LaSr₃H₉ (Pmma, orthorhombic) | DFT-r2SCAN | magnetic moment: 0.00 μB per formula unit
AgSc23Se24S24 (P1) | DFT-r2SCAN | magnetic moment: 0.00 μB per formula unit